* Sr₅Al₂As₆ (space group Pbam, #55), at 600 K: r2SCAN+rVV10 ω at 50% κph accumulation (100 nm grains) 50 cm^-1, ω at 90% κph accumulation (100 nm grains) 124 cm^-1
* Ce2CdO2Se2 (space group P42/nmc), at 300 K: r²SCAN ω at 50% κph accumulation (100 nm grains) 67 cm^-1, ω at 90% κph accumulation (100 nm grains) 346 cm^-1
* ZnTa2O6 (space group Imm2), at 300 K: r²SCAN ω at 50% κph accumulation (100 nm grains) 85 cm^-1, ω at 90% κph accumulation (100 nm grains) 271 cm^-1
* HfTi₂Pd₄Sb₄ (space group I4̄2m, #121), at 300 K: r²SCAN ω at 50% κph accumulation (100 nm grains) 54 cm^-1, ω at 90% κph accumulation (100 nm grains) 115 cm^-1
* MnInGaS₄ (space group R3m, #160), at 300 K: r2SCAN+rVV10 ω at 50% κph accumulation (100 nm grains) 65 cm^-1, ω at 90% κph accumulation (100 nm grains) 120 cm^-1
* GeIrSe (space group P2₁, #4), at 300 K: r²SCAN ω at 50% κph accumulation (100 nm grains) 83 cm^-1, ω at 90% κph accumulation (100 nm grains) 141 cm^-1
* Ti₃SeCl₇ (space group P3, #143), at 600 K: r2SCAN+U+rVV10 ω at 50% κph accumulation (100 nm grains) 46 cm^-1, ω at 90% κph accumulation (100 nm grains) 118 cm^-1
* AgCrSnS4 (space group Imma), at 600 K: r²SCAN ω at 50% κph accumulation (100 nm grains) 48 cm^-1, ω at 90% κph accumulation (100 nm grains) 205 cm^-1